BaSn₂ (P3̄m1) by r2SCAN+rVV10 -> quasi-static Q_LSPR (−ε1/ε2) at 633 nm 0.00, reflectivity at 633 nm 48 %, visible light transmission (VLT) at 10 nm film thickness 21 %, polarization contrast in reflectance at 633 nm 3 points
orthorhombic TiNiSi (Pnma) by r2SCAN meta-GGA -> quasi-static Q_LSPR (−ε1/ε2) at 633 nm 0.00, reflectivity at 633 nm 55 %, visible light transmission (VLT) at 10 nm film thickness 21 %, polarization contrast in reflectance at 633 nm 14 points, redness minus yellowness (a* − b*) -3